Calculated properties

Within DFT-PBEsol, a neutral Ta(In) center in Ta3In (No. 223) (32-atom cell, Ta-rich) is found to have a defect formation energy of -0.81 eV. Within PET-OMat-S (machine-learned potential), a neutral V(Hf) center in a sheet of HfZrS2Te2 (36-atom cell, from the pure elements) is found to have a defect formation energy of 5.34 eV. A neutral V(Fe) center in Hf3MnFe8 (No. 160) (Fe-rich) was studied in DFT-r2SCAN, where its defect formation energy equals 2.77 eV. A neutral V(P) center in Sc2PBi (No. 166) (28-atom cell, from the pure elements) was studied in DFT-r2SCAN, where its defect formation energy equals 4.14 eV. Within MACE-MPA-0+D3(BJ) (machine-learned potential), a neutral I vacancy (site 3 of 3) in Y2I3 (C2/m) (30-atom cell, I-rich) is found to have a defect formation energy of 3.54 eV. A neutral V(Y) center (next to 3 Sb and 3 Te) in Y6Sb2AsTe3 (No. 2) (36-atom cell, from the pure elements) was studied in DFT-PBEsol, where its defect formation energy equals 2.18 eV. A neutral V(Ta) center (site 1 of 2) in YScTa2O8 (No. 3) (24-atom cell, from the pure elements) was studied in PET-OMat-S (machine-learned potential), where its defect formation energy equals 17.34 eV. Within SevenNet-0 (machine-learned potential), a neutral H interstitial in BPSe4 (I-4) (30-atom cell, from the pure elements) is found to have a defect formation energy of 0.30 eV. A neutral S(i) center in Cd6HgS4Se3 (No. 160) (42-atom cell, from the pure elements) was studied in MACE-MPA-0+D3(BJ) (machine-learned potential), where its defect formation energy equals 0.96 eV. A neutral Cu vacancy in PtCu3 (Pm-3m) (Cu-rich) was studied in DFT-r2SCAN, where its defect formation energy equals 1.39 eV. Within DFT-PBEsol, a neutral V(Cu) center in Rh3CuAl4 (No. 47) (32-atom cell, from the pure elements) is found to have a defect formation energy of 0.44 eV. Within DFT-HSE06, a neutral V(In) center (site 2 of 3) in In3Ga2Al2Sb7 (No. 8) (42-atom cell, from the pure elements) (remark: doubtful: it includes the strain energy of another functional's geometry) is found to have a defect formation energy of 2.82 eV. Within DFT-PBEsol, a neutral V(Ga) center (site 1 of 2) in In2GaP3 (No. 146) (24-atom cell, from the pure elements) (remark: doubtful) is found to have a defect formation energy of 4.28 eV. Within DFT-r2SCAN, a neutral V(Si) center in ordered TiGe0.75Si0.25 (No. 11) (Si-rich) is found to have a defect formation energy of 2.40 eV. Within r²SCAN+U, a neutral Vac(O) center in pyrochlore Lu2V2O7 (site 48f at 0.42 0.12 0.12, O-rich) is found to have a defect formation energy of 2.63 eV. Within DFT-r2SCAN, a neutral Ru vacancy in BaRu2Ge2 (Fddd) (Ru-rich) is found to have a defect formation energy of 1.41 eV.